DFT results

[r2SCAN] Zr4CO (Pnc2): a-axis resistivity at 300 K = 110 μΩ-cm, resistivity ρ_b at T = 300 K = 200 μΩ-cm, c-axis resistivity at 300 K = 160 μΩ-cm
[r2SCAN] WCrIr2 (I4/mmm): ρλ product along the least favorable axis = 12.9 ×10⁻¹⁶ Ω m²
[r2SCAN] CuMg14AlO16 (P4/mmm), for T = 600 K: phonon frequency below which 50% of the heat is carried for a grain size of 100 nm = 192 1/cm, phonon frequency below which 90% of the heat is carried for a grain size of 100 nm = 455 1/cm
[r2SCAN+U+rVV10] NiFeCl5 (C2/c): electron effective mass m* = 3.80 m_0